Calculated properties

With r2SCAN+rVV10, we obtain for monoclinic Ba2(H2PO3)2(C2O4) (space group C2/c) an E_hull of 148 meV atom⁻¹, an energy of cohesion of 5.21 eV/atom and a density of 3.57 g/cm^3.
Calculations on C10H14CoN2O10P2 (space group P21/c) with r2SCAN+rVV10 yield an E_hull of 280 meV atom⁻¹, an energy of cohesion of 4.77 eV/atom and a density of 1.94 g/cm^3.
Calculations on trigonal TlTa3O6(SeO3)2 (space group P-3m1) with r²SCAN yield an E_hull of 0.0 meV atom⁻¹, an energy of cohesion of 5.80 eV/atom, a density of 6.71 g/cm^3 and an E_form (SOC) of -2.164 eV/atom.
Calculations on monoclinic RhAs2O6 (space group C2/m) with r²SCAN yield an E_hull of 62 meV atom⁻¹, an energy of cohesion of 4.23 eV/atom and a density of 6.25 g/cm^3.